Q: What does r2SCAN+U+rVV10 give for MgNi<sub>3</sub>F<sub>8</sub> in R-3m, No. 166 (evaluated at temperature T = 300 K)?
A: The intragranular κ<sub>lat</sub> along the a axis (grain size 100 nm) is 13 W/(m·K), the b-axis κ<sub>ph</sub> within one 100 nm crystallite is 13 W/(m·K) and the c-axis κ<sub>ph</sub> within one 100 nm crystallite is 2.7 W/(m·K).

Q: What does vdW-DF-cx give for a (10-11)-oriented surface of Ti<sub>4</sub>C in R-3m, No. 166 (thickness t = 10.3 Å) (remark: doubtful: it includes the strain energy of another functional's geometry)?
A: The surface energy per unit area is 2.52 J m⁻².

Task: estimate the HSE06 result for MoTlOI<sub>4</sub> in C2, No. 5 (remark: not the ground state).
Answer: theoretical E<sub>g</sub> 0.89 eV

Task: estimate the r²SCAN result for Cd4Be3Si3O12Se in P-43n.
Answer: shear modulus 43.9 GPa, Young's modulus (Y) 118 GPa, lateral contraction ratio ν 0.34, density ρ 4.47 g/cm³, inverse volume compressibility 122 GPa and universal anisotropy factor A<sub>U</sub> 0.12

Task: estimate the PET-OMat-S+D3(BJ) (machine-learned potential) result for WMoSSe<sub>3</sub> in P2<sub>1</sub>/m, No. 11 (remark: without LO-TO splitting).
Answer: maximum zone-center phonon frequency (no LO-TO splitting) 409 1/cm

Task: estimate the r²SCAN result for Y<sub>4</sub>NiBi in P2<sub>1</sub>/m, No. 11.
Answer: heat of formation -0.48 eV per atom

Q: What does HSE06 with spin–orbit coupling give for valence-band holes in Sr<sub>2</sub>SnTe<sub>3</sub> in Immm, No. 71?
A: The (S²σ/τ)_max at T = 300 K is 49 ×10¹⁰ W/(m K² s), the (S²σ/τ)_max at T = 600 K is 71 ×10¹⁰ W/(m K² s) and the (S²σ/τ)_max at T = 900 K is 80 ×10¹⁰ W/(m K² s).

Task: estimate the HSE06 result for a neutral F interstitial in RuAgBi2O6 in R3 (30-atom cell, from the pure elements) (remark: doubtful: it includes the strain energy of another functional's geometry).
Answer: ΔE<sub>f</sub> -0.39 eV

Q: What does r²SCAN give for Ca<sub>2</sub>Cu<sub>7</sub>Al in P-4m2, No. 115?
A: The unsigned quadrupole coupling constant (QCC) of Al is 3.12 MHz and the highest nuclear quadrupole resonance frequency of aluminum is 0.935 MHz.

Q: What does DD-RSH-CAM give for a S vacancy defect (Vac<sub>S</sub>) in SrIn<sub>2</sub>S<sub>4</sub> in Fddd, No. 70 (Wyckoff site 32h, x = 0.0, y = 0.09, z = 0.5) (remark: further charges may be stable)?
A: The charge-state transition level (2+/0) referenced to the VBM is 2.04 eV, the charge-state transition level (2+/0) under the CBM is 1.79 eV, the charge-state transition level (0/-) referenced to the VBM is 3.54 eV, the charge-state transition level (0/-) under the CBM is 0.29 eV, the charge-state transition level (-/2-) referenced to the VBM is 3.77 eV and the charge-state transition level (-/2-) under the CBM is 0.05 eV.

Task: estimate the r2SCAN+rVV10 result for RbCaZnI<sub>5</sub> in C2/c, No. 15.
Answer: energy above hull (E<sub>hull</sub>) 40 meV atom⁻¹, crystal binding energy relative to isolated atoms 2.85 eV per atom, density ρ 4.06 g/cm³ and spin-orbit-corrected formation energy per atom -1.334 eV per atom

Q: What does r²SCAN give for Ca<sub>3</sub>RhIn<sub>3</sub>Sn<sub>2</sub> in P-62m, No. 189?
A: The heat of formation is -0.63 eV per atom.

Task: estimate the r²SCAN result for TlBaO<sub>2</sub>Br in Cmcm, No. 63.
Answer: theoretical E<sub>g</sub> 2.61 eV

Q: What does PBEsol give for YTiTa<sub>2</sub>O<sub>8</sub> in P2, No. 3?
A: The heat of formation is -3.11 eV per atom.

Task: estimate the PBEsol result for Rb<sub>2</sub>K<sub>2</sub>BeAsP in R3m, No. 160 (uniaxial strain ∥ [11-20]: -2%).
Answer: average volume per atom 34.0 Å³/atom

Q: What does rVV10 give for B2 GdRh?
A: The v<sub>L</sub> is 3.77 km s⁻¹, the transverse sound velocity v<sub>t</sub> is 1.73 km s⁻¹ and the Debye characteristic temperature is 210 K.
Experimentally, GdRh (Pm-3m) has a Debye temperature of 198 K (CsCl type, polycrystal, calorimetric, heat pulse calorimetry).